With r2SCAN+rVV10, we obtain for Tl₂TaBr₂Cl₄ (space group C2/m) a conduction-band effective mass of 1.90 m0.

Calculations on Ti12Ga3Sb (space group Pmmm) with r²SCAN yield a largest on-site spin moment (sphere-integrated) of 0.73 Bohr magnetons.

Calculations on Sc2InSe (space group R3m) with HSE06 yield a frequency of the lowest Γ-point optical mode (negative values denote imaginary frequencies) of 81.48 cm⁻¹.

With r²SCAN, we obtain for NbWZn4 (space group F-43m) an absorption cross section per unit volume of a small sphere in water from 400 to 700 nm of 11 μm²/μm³ and an absorption cross section per unit volume of a small sphere in water from 700 to 1350 nm of 4.6 μm²/μm³.

With r²SCAN, we obtain for B1 LaP a density of 5.04 g/cm³, an energy relative to competing phases of -235 meV atom⁻¹ and a cohesive energy per atom of 5.48 eV atom⁻¹. As measured, it has a density of 5.22 g/cm³ and a cohesive energy of 1050 kJ/mol (heats of formation).

Calculations on the (10-11) surface of NbGe2 (space group P6222) with r²SCAN yield a work function φ of 4.56 eV.

With r2SCAN+rVV10 shifted to the HSE06 gap, we obtain for Ge₂P₂S₆ (space group Pc) a n(589 nm) at 52° from c of 2.72, a b-axis refractive index at 589 nm of 2.75 and a refractive index at 589 nm for light polarized at 19° to a of 2.88.

Calculations on V2Pd2Pt (space group Cmmm) with r²SCAN yield a d_NN(V–Pd) of 2.66 Å and a closest Pt–Pt contact distance of 2.72 Å.